First-principles data

Within r2SCAN+rVV10, sodium iridium chloride (NaIrCl$_{4}$) [C2/m] is found to have a field gradient Vzz (Na) of 1.18 ×10²¹ V/m², a field gradient's asymmetry (Na) of 0.73, a quadrupole coupling size (Na) of 2.97 MHz and a highest NQR line (Na) of 1.61 MHz.

Within r2SCAN, Ca1 O4 S1 [I4$_{1}$/amd] is found to have a field gradient Vzz (Ca) of -1.74 ×10²¹ V/m², a field gradient's asymmetry (Ca) of 0.00, a quadrupole coupling size (Ca) of 1.71 MHz, a highest NQR line (Ca) of 0.367 MHz, a field gradient Vzz (S) of 0.007 ×10²¹ V/m² and a field gradient's asymmetry (S) of 0.00.